At the DFT (r2SCAN) level, LaTi₂Rh₂ intermetallic (Fmmm, orthorhombic) shows a D(E) averaged from about 0.4 eV below to about 0.4 eV above EF of 0.882 states/eV per atom.
At the hybrid DFT (HSE06) level, the molybdenum selenide MoSe₂ (Pa3̄, cubic) shows a D(E) averaged from about 0.4 eV below to about 0.4 eV above EF of 0.063 states/eV per atom, a spin polarisation near the Fermi level of -52.21 % and a highest spin moment of any atom of 2.222 μB.
At the DFT (PBEsol) level, the manganese iron silicide MnFe₂Si (P4/mmm, tetragonal) shows a D(E) averaged from about 0.4 eV below to about 0.4 eV above EF of 0.975 states/eV per atom, a spin polarisation near the Fermi level of 74.79 %, a highest spin moment of any atom of 2.343 μB and a total energy with respect to the Fm3̄m-ordered phase of 119.7 meV/atom.
At the DFT (PBEsol) level, a neutral Ta-on-W antisite defect (Ta_W) (8-fold site) in TaW₂Mo intermetallic (P4mm, tetragonal) (32-atom supercell) shows a D(E) averaged from about 0.4 eV below to about 0.4 eV above EF of 0.449 states/eV per atom.
According to r2SCAN+SOC, a neutral missing Au atom (v_Au) (next to 3 As) in barium gold tin arsenide Ba₂Au₂SnAs (P6̄m2, hexagonal) (24-atom supercell) has a D(E) averaged from about 0.4 eV below to about 0.4 eV above EF of 0.531 states/eV per atom.
At the HSEsol level, an As-on-Sn substitution (As_Sn) in Ag₂Sn intermetallic (C2/m, monoclinic) (sublattice concentration 1/12) shows a D(E) averaged from about 0.4 eV below to about 0.4 eV above EF of 0.278 states/eV per atom.
According to OFR2, PtNiCu₂Al₆ intermetallic (P3m1, trigonal) (remark: doubtful) has a D(E) averaged from about 0.4 eV below to about 0.4 eV above EF of 0.198 states/eV per atom.
At the DFT (PBEsol) level, Pd₉AgZn₂ intermetallic (P4/mmm, tetragonal) shows a D(E) averaged from about 0.4 eV below to about 0.4 eV above EF of 0.862 states/eV per atom.
At the hybrid DFT (HSE06) level, P substituting for N (site 5 of 7) in Hf3Zr3TiN7 (I4mm) (14.3% P) shows a D(E) averaged from about 0.4 eV below to about 0.4 eV above EF of 0.275 states/eV per atom.
At the DFT-LDA level, Pb substituting for In in Pd4In3 (R-3) (1 in 12) shows a D(E) averaged from about 0.4 eV below to about 0.4 eV above EF of 0.357 states/eV per atom.
According to hybrid DFT (HSE06), C3 Ge2 Si4 Sn1 (Cm, monoclinic) has a D(E) averaged from about 0.4 eV below to about 0.4 eV above EF of 0.043 states/eV per atom and an energy relative to the composition-weighted average of SnSi₄Ge₅ and SnSi₄C₅ in their Imm2 forms of 321.6 meV/atom.
At the hybrid DFT (HSE06) level, Zr substituting for Hf (site 1 of 2) in Hf4C2SbAs (P-6m2) (1 in 16) shows a D(E) averaged from about 0.4 eV below to about 0.4 eV above EF of 0.369 states/eV per atom.
At the optB88-vdW level, SrPd₂ZnGa intermetallic (I4̄m2, tetragonal) shows a D(E) averaged from about 0.4 eV below to about 0.4 eV above EF of 0.438 states/eV per atom.
At the DFT (PBEsol) level, Re3 S4 Te4 V1 (R3m, rhombohedral) shows a D(E) averaged from about 0.4 eV below to about 0.4 eV above EF of 0.433 states/eV per atom.
At the r2SCAN+SOC level, a Ga-on-Zn substitution (Ga_Zn) in Pd₉CuZn₂ intermetallic (P4/mmm, tetragonal) (sublattice concentration 1/8) shows a D(E) averaged from about 0.4 eV below to about 0.4 eV above EF of 0.802 states/eV per atom.
At the hybrid DFT (HSE06) level, BaBi₂ intermetallic (I4₁/amd, tetragonal) shows a D(E) averaged from about 0.4 eV below to about 0.4 eV above EF of 0.455 states/eV per atom.
According to DFT (PBEsol), a S-on-Te substitution (S_Te) (site 1 of 2) in P1 Sn1 Te2 Y4 (P2/m, monoclinic) (sublattice concentration 1/8) has a D(E) averaged from about 0.4 eV below to about 0.4 eV above EF of 0.306 states/eV per atom.
According to DFT-LDA, Hg substituting for Au (site 2 of 3) in Au5Cu6Zn (Immm) (1 in 15) has a D(E) averaged from about 0.4 eV below to about 0.4 eV above EF of 0.281 states/eV per atom.
According to DFT (PBEsol), Sc₂Mo₂Cr₇Co intermetallic (P2₁, monoclinic) (middle pair) has a D(E) averaged from about 0.4 eV below to about 0.4 eV above EF of 1.057 states/eV per atom and an energy change ΔE on forming the pair from isolated defects of -0.146 eV.
According to vdW-DF3-opt2, ZrNb2MoS8 (P3m1) has a D(E) averaged from about 0.4 eV below to about 0.4 eV above EF of 0.461 states/eV per atom.
According to DFT (r2SCAN), the titanium tantalum vanadium germanide TiTaV₂Ge₂ (P4mm, tetragonal) has a D(E) averaged from about 0.4 eV below to about 0.4 eV above EF of 0.470 states/eV per atom.
According to hybrid DFT (HSE06), LaAg₂Zn₂ intermetallic (Fmmm, orthorhombic) has a D(E) averaged from about 0.4 eV below to about 0.4 eV above EF of 0.577 states/eV per atom.
At the optB88-vdW level, Y2ScRh3Ni3In3 (Imm2) (+1% biaxial strain in the (010) plane, other dimensions held) shows a D(E) averaged from about 0.4 eV below to about 0.4 eV above EF of 0.677 states/eV per atom.
At the hybrid DFT (HSE06) level, SnSbAs2 (R3m) (remark: doubtful: the average over energy may be far from the value at the Fermi level itself, and can even change the other way) shows a D(E) averaged from about 0.4 eV below to about 0.4 eV above EF of 0.363 states/eV per atom.